First-principles data

According to SCAN+rVV10, VTe2 (vanadium(IV) telluride) (space group P-3m1, No. 164) (remark: other calculations of this phase find no net moment) has a total magnetic moment per formula unit of 1.22 μB.
According to r2SCAN+rVV10, BaLaH3O (space group P21/m, No. 11) has a total spin moment of 0.00 μB per formula unit.
At the r2SCAN+D4 level, (NS2F4)(AsF6) (space group P21, No. 4) shows a magnetic moment of 0.00 μB per formula unit.
At the PBEsol+SOC level, CeOBr (space group P4/nmm) shows a net magnetic moment of 0.94 μB/formula unit.
At the r2SCAN+rVV10 level, SnGe3Te4 (space group R3m, No. 160) shows a total spin moment of 0.00 μB per formula unit.
According to DFT-PBEsol, Y2CoSi2 (space group C2/m, No. 12) has a magnetic moment of 0.16 μB/formula unit.
At the DFT-r2SCAN level, Pb(SCN)2 (lead sulfocyanate) (space group Pm, No. 6) shows a net moment per formula unit of 0.00 μB.
At the DFT-r2SCAN level, YFe2P2 (space group I4/mmm, No. 139) shows a magnetic moment per formula unit of 0.00 μB.
According to r2SCAN+rVV10, Cs6SnO (space group C2/m, No. 12) has a magnetic moment per formula unit of 0.00 μB.
According to DFT-PBEsol, LiRh5In4 (space group C2/m, No. 12) has a magnetic moment of 0.00 μB/formula unit.
At the DFT-r2SCAN level, BiPtOsO6 (space group P312, No. 149) shows a net magnetic moment of 0.00 μB per formula unit.
At the r2SCAN+rVV10 level, PdPtRu2Te8 (space group P-1, No. 2) shows a net magnetic moment of 0.00 μB per formula unit.